Computed values

* monoclinic As5SnTa4 in Cm, no. 8: r²SCAN+rVV10 volume of the unit cell (Z = 2) 360.4 Å³
* Ti5In2N3 in R-3m: PET-OMat-S (machine-learned potential) unit cell volume (hexagonal axes, 30 atoms) 406.5 Å³